Calculated properties

- ThCe (P4/nmm, no. 129): DFT-r2SCAN magnetic moment per formula unit 0.00 μB
- ReTa (Pm-3m, no. 221): DFT-PBE magnetic moment 0.00 μB per formula unit
- Be3Si2O7 (R32, no. 155): DFT-r2SCAN total spin moment per formula unit 0.00 μB
- AlPt4Sc (P4/mmm, no. 123): DFT-r2SCAN M_tot per f.u. 0.00 μB